First-principles data

| formula | symmetry | case | functional | remark | result |
|---|---|---|---|---|---|
| tetragonal Ag3Mg2F7 | I4/mmm | - | r2SCAN | - | pressure coefficient of the band gap dE_g/dP -0.5 meV/GPa; calculated volume deformation potential of the band gap aV 0.04 eV; calculated hydrostatic deformation potential of the lowest direct gap (dE/d ln V) -0.32 eV; bulk modulus under hydrostatic loading 85.0 GPa |
| B1 ThSb | - | - | r2SCAN+rVV10 | - | average Th Bader charge 1.71 e; average Sb Bader charge -1.71 e |
| tetragonal BiCuOTe | P4/nmm | - | r2SCAN + spin-orbit coupling | The undoped crystal's own electrons and holes change the coefficient by 10 μV/K or more up to 10²⁰ per cm³ at 300 K, up to 10²⁰ at 600 K and up to 10²¹ at 900 K, and the second set's often at heavier doping and lower temperature too. Those values, of which some even have their sign reversed, hang on the overlap, and on giving electrons and holes the same relaxation time. r2SCAN can close a real gap. HSE06 gives these bands a gap of 0.20 eV | undoped electrical conductivity over relaxation time along the a axis at room temperature 8.5 ×10¹⁸ per Ω m s; undoped electrical conductivity over relaxation time along the a axis at 600 K 19 ×10¹⁸ per Ω m s; undoped electrical conductivity over relaxation time along the a axis at 900 K 32 ×10¹⁸ per Ω m s; ratio of c-axis electrical conductivity to relaxation time at room temperature without doping 3.9 ×10¹⁸ per Ω m s; ratio of c-axis electrical conductivity to relaxation time at 600 K without doping 8.8 ×10¹⁸ per Ω m s; ratio of c-axis electrical conductivity to relaxation time at 900 K without doping 15 ×10¹⁸ per Ω m s |
| orthorhombic PbSnSeTe | Pmm2 | (001) in-plane biaxial strain of +2.4% | LDA | - | calculated band gap Eg 0.00 eV |